Computed values

V(110) on HfC(110) (rock salt structure) | r²SCAN+rVV10 | interface separation energy: 5.27 J/m2 | effective work of adhesion min(W_sep, 2γ_metal): 5.27 J/m2 | vertical distance across the interface: 1.48 Å
Pt3V2Zn in P4/mmm, [001] axis strained uniaxially by +1.5% | MS0 | mean density of states in a window of roughly ±0.2 eV centred on E_F: 0.511 states/eV per atom | ΔE vs. the undeformed cell: 2.471 meV atom⁻¹ | axial stress under uniaxial loading (tensile positive): 3.734 GPa
Ba4InO8Sb in Cmmm, Sb-121 Moessbauer spectrometry | DFT (r2SCAN) | Sb isomer shift δ (vs. InSb): 7.85 mm/s | antimony nuclear quadrupole coupling e²Qq: 1.13 mm/s | principal EFG component V_zz at the Sb site: -2.59 ×10²¹ V/m² | EFG asymmetry (Sb): 0.17
iron tetraboride in Pnnm | DFT (r2SCAN) | number of electrons in occupied 3d states per Fe atom: 6.8 | centroid of the occupied Fe 3d PDOS (E_F = 0): -3.36 eV | number of electrons in occupied 2p states per B atom: 2.4 | centroid of the occupied B 2p PDOS (E_F = 0): -6.63 eV
RbCuH2 in Fddd | r²SCAN + SOC | valence-band spin splitting Δ_v: 0.00 meV | valence-band spin-splitting strength α_v: 0.00 eV Å | spin splitting of the conduction band: 0.00 meV | spin-splitting parameter α of the conduction band: 0.00 eV Å
Ag2BaBiP in P4/nmm | r²SCAN+rVV10 | ρ × λ (worst axis): 256 ×10⁻¹⁶ Ω m²
BeTe5Zn4 in R3m | HSE06+D3 | calculated band-gap energy: 2.7 eV
GaLiO6Ti2 in Cm | r²SCAN, of the electrons alone, at long wavelengths | birefringence: 0.358 | index of refraction: 2.211
Sn5Te6 in R-3m | r²SCAN+rVV10 | calculated band gap in the presence of spin-orbit coupling: 0.00 eV
AgCuZrTe3 in C2/m | r²SCAN+rVV10 | stiffness matrix element C44: 14.7 GPa | stiffness matrix element C55: 24.3 GPa | stiffness matrix element C66: 21.5 GPa | stiffness matrix element C15: 8.8 GPa | stiffness matrix element C25: 5.8 GPa | stiffness matrix element C35: 7.5 GPa
zinc-blende boron arsenide, lithium at an interstitial site, under the most favorable growth conditions for the defect | r²SCAN with HSE06 band edges | formation energy E_f of the defect with charge +1 for a Fermi level at the top of the valence band: 1.43 eV | formation energy E_f of the defect with charge 0 for a Fermi level at the top of the valence band: 3.21 eV
Mo3O12Sr4Ti in P4/mmm | DFT (r2SCAN) | volume per atom: 12 Å³/atom
MnTe5Zn4(11-4) slab in Cm, top layer MnTe5Zn4, then MnTe5Zn4, from the bulk band edges | r²SCAN+rVV10 | VBM depth below vacuum: 5.5 eV
Cl2Co2O3Te in P21/m, absolute temperature 300 K | r²SCAN+U+rVV10 | phonon thermal conductivity along the a axis: 3.4 W/m-K | lattice thermal conductivity along [010]: 3.5 W/m-K | lattice thermal conductivity along the c axis: 1.4 W/m-K
InGa3Se4Te2 in Cm | hybrid DFT (HSE06) | formation energy: -0.6 eV per atom
BiLa3S6 in Cmc21 | r²SCAN+rVV10 | formation energy: -2.0 eV per atom
BiNaSn in P63mc | hybrid DFT (HSE06) | mean density of states in a window of roughly ±0.2 eV centred on E_F: 0.083 states/eV per atom
Bi6NpO12 in R-3 | DFT (r2SCAN) | spontaneous magnetization: 0.038 T
Cl4H2LaPr in P-6m2 | r²SCAN+rVV10 | in-plane (ab) electron effective mass: 3.2 m_0
Cd8S7SeTe2Zn2 in C2 | DFT (r2SCAN) | m_e*: 0.13 m_0
Na2BaSnS4 in I-42m | r²SCAN+rVV10 | average net Bader charge per Na atom: 0.84 e | average net Bader charge per Ba atom: 1.53 e | average net Bader charge per Sn atom: 1.60 e | average net Bader charge per S atom: -1.20 e
AgRu8 in I4/mmm | DFT (PBEsol) | minimum optical phonon frequency ω_min at the Γ point (imaginary modes negative): -200.4 cm⁻¹
Ba3Ca2Si2N6 in C2/c, Si vacancy | hybrid DFT (HSE06) | transition level (2-/4-) above E_v: 2.25 eV | transition level (2-/4-) below E_c: 0.39 eV
AlGaN2 in P3m1, hydrogen at an interstitial site, under the most favorable growth conditions for the defect | r²SCAN with HSE06 band edges | formation energy (E_F = E_g/2): 2.18 eV